DFT results

Compound, Symmetry, Case, Theory, Remark, Result
non-crystalline AlSiYOx (Al:Si:Y = 43:34:23), -, -, r2SCAN+rVV10, a learned potential made the glass, mass density ρ_m 3.40 g cm⁻³
orthorhombic GaO, Aea2, -, DFT-r2SCAN, -, crystallographic density D_x 4.90 g cm⁻³; energy relative to the most stable decomposition products 8 meV per atom; energy of cohesion 4.60 eV per atom
DyAg2Al2, P4/nmm, -, DFT-r2SCAN, -, crystallographic density D_x 7.29 g cm⁻³; energy relative to the most stable decomposition products 44 meV per atom; Fermi-level density of states 0.45 per eV per atom
hexagonal Pt₂B, P6₃/mmc, -, DFT-r2SCAN, -, crystallographic density D_x 17.4 g cm⁻³
tetragonal Cu₂TeCl, P4mm, -, r2SCAN+rVV10, -, crystallographic density D_x 5.61 g cm⁻³; energy relative to the most stable decomposition products 44 meV per atom; energy of cohesion 3.34 eV per atom; Fermi-level density of states 0.26 per eV per atom
MgLaNdCoCd, Pmmm, 1 + 1 superlattice, DFT-PBEsol, -, crystallographic density D_x 6.187 g cm⁻³; mean nearest-neighbour distance 2.719 Å; lattice parameter a 4.967 Å; unit-cell parameter b 5.043 Å; cell length c 5.130 Å; average bond length from La to its 2 closest atoms 2.565 Å
tetragonal ordered Ba₂In₀.₅Ga₀.₅, P4/mmm, -, r2SCAN+rVV10, -, crystallographic density D_x 4.52 g cm⁻³
hexagonal ScTaZr₆, P6̄m2, -, DFT-r2SCAN, -, crystallographic density D_x 7.059 g cm⁻³; mean nearest-neighbour distance 3.139 Å; lattice parameter a 6.415 Å; cell length c 5.103 Å; average distance from the Ta site to its 12 nearest neighbors 3.166 Å